Simulation summary

Ca$_4$Au$_4$As$_3$P [Cm]
functional: PET-OMat-S+D3(BJ) (machine-learned potential)
unit-cell volume: 509.2 Å³
number of atoms in the cell: 24

Na$_5$YO$_4$ [Pbca]
functional: DFT-HSE06
unit-cell volume: 1266 Å³
number of formula units Z: 8
volume per atom: 15.82 Å³

SrPbP [P4/nmm]
functional: optB88-vdW
unit-cell volume: 183.4 Å³
number of atoms in the cell: 6
volume per atom: 30.56 Å³

AlAg [C2/m]
functional: EAM (force field)
unit-cell volume (Z = 4): 133.7 Å³

YRu$_4$As$_2$P$_{10}$ [P1]
functional: DFT-PBEsol
unit-cell volume (Z = 1): 264.1 Å³

rock-salt AlSb [Fm-3m]
functional: DFT-PBEsol
unit-cell volume: 185.3 Å³
number of atoms in the cell: 8
volume per atom: 23.17 Å³

In$_4$BAs$_5$ [R3m]
functional: r²SCAN+rVV10
unit-cell volume (hexagonal axes): 760.2 Å³
number of atoms in the cell: 30

Ti$_7$Ge [Ama2]
functional: DFT-r2SCAN
unit-cell volume (128 atoms): 2168 Å³
volume per atom: 16.94 Å³